{"formula": "SnCuTm", "sg": "P63/mmc", "xc": "DFT-r2SCAN", "percentage lattice strain Δa/a at 1% volume dilatation": 0.18, "percentage lattice strain Δc/c at 1% volume dilatation": 0.63}
{"formula": "SnGe2", "sg": "I41/amd", "case": "(001) surface, 4.5 Å film, hydrogen-capped", "xc": "DFT (LDA)", "valence band maximum below the vacuum level [eV]": 5.10}